Calculations on As on Se's site in BiSe2 (C2/m) (site 4i at 0.39 0 0.93, in the growth that favours it most) with r2SCAN+rVV10 with HSE06 band edges yield an E_f(q = +3, EF = E_VBM) of 0.10 eV, an E_f(q = +2, EF = E_VBM) of 1.02 eV, an E_f(q = +1, EF = E_VBM) of 1.20 eV and an E_f(q = -1, EF = E_VBM) of 1.65 eV.

Calculations on YPdCuSi2 (I-4m2) with r²SCAN yield a bulk resistivity times mean free path along the axis where the product is largest of 15.6 ×10⁻¹⁶ Ω m².